[r2SCAN] Er2CuAl in #123 (remark: 4f levels left out): calculated band gap = 0.00 eV
[PBEsol] MoW in #129: average DOS within approximately ±0.2 eV of the Fermi level = 0.538 states/eV per atom, average v_F = 5.064 10⁵ m/s
[PBEsol] KTl4Br5 in #71 (remark: doubtful: it relaxed to a cell whose proportions differ from the given one's by over 8%): calculated largest energy gap near the Fermi level = 2.233 eV, calculated energy gap between occupied and unoccupied states = 2.233 eV
[PBEsol] Ga3Al3P2Sb4 in Cm: cell volume per atom = 25.8 Å³/atom
[r2SCAN shifted to the HSE06 gap] ScIrO4 in #14: calculated excess of the optical onset over the energy gap = 0.14 eV, energy at which direct absorption first reaches 10 per micrometre = 1.37 eV, direct absorption coefficient at 589 nm = 72 per μm, η_max of an ideal 0.5 μm thick solar cell (direct transitions only) = 29.0 %
[PET-OMat-S (machine-learned potential)] RbNaLi2Te2 in #99 (remark: without LO-TO splitting): highest optical phonon frequency at Γ = 332 cm^-1
[r2SCAN+rVV10] K2AgCdCl5 in #36: electron DOS effective mass = 0.43 m₀, effective density of states for electrons at room temperature = 7.1e+18 cm^-3, spacing of the two lowest CBs = 0.62 eV, hole effective mass m_p* = 3.8 m₀, density-of-states mass m_d* for holes = 5.0 m₀, N_v at room temperature = 2.8e+20 cm^-3
[r2SCAN+rVV10] AlSe in C2/m, at 600 K: phonon thermal conductivity (κ_ph) = 3.4 W/(m·K), κ_L (isotopically pure) = 3.4 W/(m·K), lattice thermal conductivity at a grain size of 100 nm = 2.5 W/(m·K), lattice heat diffusivity = 2.1 mm²/s, volumetric heat capacity at constant volume = 1.60 MJ/(m³ K), heat-capacity-weighted mean anharmonic linewidth relative to frequency (%) = 2.0
[r2SCAN+rVV10] K3BS3 in P21/c, (100) surface, ending in K over S: specific surface energy = 0.29 J/m²
[r2SCAN] BiNiTe in Pmn21: average Bader charge of Bi = 0.34 e, average Bader charge of Ni = -0.07 e, average Bader charge of Te = -0.27 e
[r2SCAN] Ba2Au4In2Ga in I4/mmm: width of the photon-energy range with hyperbolic dispersion = 0.00 eV, average interband contribution to Im(ε) in the 800–2500 nm range = 32
[r2SCAN] La3YGa4 in #123: unscreened Drude plasma energy = 3.39 eV, smallest principal Drude plasma energy ħω_p = 2.64 eV, lowest plasmon energy = 12.71 eV, plasmonic quality factor −ε_1/ε_2 at 633 nm = 0.24, solar absorptance of an opaque sample = 38 %, luminous transmittance T_lum for a 10 nm thin film = 18 %